* Ti3NbRu4 [Pmmm]: DFT-r2SCAN elastic stiffness constant C44 150 GPa, elastic stiffness constant C55 92.9 GPa, elastic stiffness constant C66 92.9 GPa
* Y3NiIr [C2/m]: DFT-r2SCAN elastic stiffness constant C44 30.4 GPa, elastic stiffness constant C55 18.6 GPa, elastic stiffness constant C66 26.4 GPa, elastic stiffness constant C15 12.8 GPa, elastic stiffness constant C25 6.8 GPa, elastic stiffness constant C35 -5.8 GPa
* C10H10Cl2N2 [P-1]: r²SCAN+rVV10 elastic stiffness constant C44 3.0 GPa, elastic stiffness constant C55 5.5 GPa, elastic stiffness constant C66 8.9 GPa, elastic stiffness constant C14 -2.2 GPa, elastic stiffness constant C15 -3.7 GPa, elastic stiffness constant C16 0.1 GPa
* AgCuHgSiS4 [I-4]: DFT-r2SCAN elastic stiffness constant C11 94.7 GPa, elastic stiffness constant C12 64.3 GPa, elastic stiffness constant C13 61.1 GPa, elastic stiffness constant C33 85.1 GPa, elastic stiffness constant C44 28.3 GPa, elastic stiffness constant C66 32.5 GPa
* C17H9Cl2NO3Pb [P-1]: r²SCAN+rVV10 elastic stiffness constant C45 -3.9 GPa, elastic stiffness constant C46 -3.8 GPa, elastic stiffness constant C56 3.3 GPa
* C10H9N3OS [P-1]: r²SCAN+rVV10 elastic stiffness constant C24 -0.7 GPa, elastic stiffness constant C25 1.7 GPa, elastic stiffness constant C26 0.4 GPa, elastic stiffness constant C34 4.2 GPa, elastic stiffness constant C35 -6.1 GPa, elastic stiffness constant C36 1.8 GPa
* RbSb2(PO4)(SO4)2 [P-1]: DFT-r2SCAN elastic stiffness constant C24 -3.0 GPa, elastic stiffness constant C25 2.5 GPa, elastic stiffness constant C26 4.8 GPa, elastic stiffness constant C34 -3.5 GPa, elastic stiffness constant C35 -4.8 GPa, elastic stiffness constant C36 -0.6 GPa
* Bi4MnSe7 [C2/m]: r²SCAN+rVV10 elastic stiffness constant C46 -0.2 GPa
* Zr3PSe3 [P21/m]: DFT-r2SCAN elastic stiffness constant C11 126 GPa, elastic stiffness constant C12 61.9 GPa, elastic stiffness constant C13 20.6 GPa, elastic stiffness constant C22 154 GPa, elastic stiffness constant C23 16.3 GPa, elastic stiffness constant C33 180 GPa
* Sc2ZrSb3 [I4/mmm]: r²SCAN+rVV10 elastic stiffness constant C11 140 GPa, elastic stiffness constant C12 80.8 GPa, elastic stiffness constant C13 24.8 GPa, elastic stiffness constant C33 194 GPa, elastic stiffness constant C44 29.9 GPa, elastic stiffness constant C66 85.0 GPa
* HoPdSn [P-62m]: DFT-r2SCAN elastic stiffness constant C11 172 GPa, elastic stiffness constant C12 67.7 GPa, elastic stiffness constant C13 84.7 GPa, elastic stiffness constant C33 137 GPa, elastic stiffness constant C44 59.9 GPa
* Ag2PdRuF8 [P-1]: DFT-r2SCAN elastic stiffness constant C24 -2.4 GPa, elastic stiffness constant C25 0.0 GPa, elastic stiffness constant C26 -11.1 GPa, elastic stiffness constant C34 -0.9 GPa, elastic stiffness constant C35 -5.9 GPa, elastic stiffness constant C36 -9.5 GPa
* C4H10O6Zn [C2/c]: r²SCAN+rVV10 elastic stiffness constant C44 13.2 GPa, elastic stiffness constant C55 6.3 GPa, elastic stiffness constant C66 8.2 GPa, elastic stiffness constant C15 0.6 GPa, elastic stiffness constant C25 -3.7 GPa, elastic stiffness constant C35 0.8 GPa
* Co3S8 [R-3]: DFT-r2SCAN elastic stiffness constant C11 178 GPa, elastic stiffness constant C12 68.3 GPa, elastic stiffness constant C13 53.4 GPa, elastic stiffness constant C33 199 GPa, elastic stiffness constant C44 78.5 GPa, elastic stiffness constant C14 -0.4 GPa
* Sr4TeSe3 [P2/c]: r²SCAN+rVV10 elastic stiffness constant C44 36.8 GPa, elastic stiffness constant C55 36.9 GPa, elastic stiffness constant C66 29.0 GPa, elastic stiffness constant C15 -11.5 GPa, elastic stiffness constant C25 11.3 GPa, elastic stiffness constant C35 0.1 GPa
* Y2Co2Ru [C2/c]: DFT-r2SCAN elastic stiffness constant C46 11.1 GPa
* Sc4GaTeSe2 [P2/m]: DFT-r2SCAN elastic stiffness constant C46 18.6 GPa
* C13H12ClNO2 [P-1]: r²SCAN+rVV10 elastic stiffness constant C44 4.0 GPa, elastic stiffness constant C55 6.8 GPa, elastic stiffness constant C66 5.9 GPa, elastic stiffness constant C14 -0.2 GPa, elastic stiffness constant C15 -3.0 GPa, elastic stiffness constant C16 2.7 GPa
* Rb2Fe(SO4)2·6H2O [P21/c]: r²SCAN+U elastic stiffness constant C11 37.6 GPa, elastic stiffness constant C12 21.8 GPa, elastic stiffness constant C13 21.6 GPa, elastic stiffness constant C22 44.8 GPa, elastic stiffness constant C23 16.1 GPa, elastic stiffness constant C33 38.6 GPa
* CaMg2BiP [P3m1]: r²SCAN+rVV10 elastic stiffness constant C11 93.6 GPa, elastic stiffness constant C12 35.2 GPa, elastic stiffness constant C13 25.7 GPa, elastic stiffness constant C33 84.6 GPa, elastic stiffness constant C44 38.3 GPa, elastic stiffness constant C14 0.8 GPa
* CuTh2(PO4)3 [C2/c]: DFT-r2SCAN elastic stiffness constant C11 171 GPa, elastic stiffness constant C12 81.3 GPa, elastic stiffness constant C13 57.6 GPa, elastic stiffness constant C22 237 GPa, elastic stiffness constant C23 99.6 GPa, elastic stiffness constant C33 175 GPa
* V3MoS8 [Cm]: r²SCAN+rVV10 elastic stiffness constant C11 45.3 GPa, elastic stiffness constant C12 12.8 GPa, elastic stiffness constant C13 13.3 GPa, elastic stiffness constant C22 200 GPa, elastic stiffness constant C23 57.1 GPa, elastic stiffness constant C33 193 GPa
* Ba2WN3 [P-1]: DFT-r2SCAN elastic stiffness constant C45 -1.2 GPa, elastic stiffness constant C46 -0.7 GPa, elastic stiffness constant C56 -4.2 GPa
* Rb6Ge2O7 [P21/c]: DFT-r2SCAN elastic stiffness constant C44 20.6 GPa, elastic stiffness constant C55 16.8 GPa, elastic stiffness constant C66 18.3 GPa, elastic stiffness constant C15 0.6 GPa, elastic stiffness constant C25 2.7 GPa, elastic stiffness constant C35 -0.6 GPa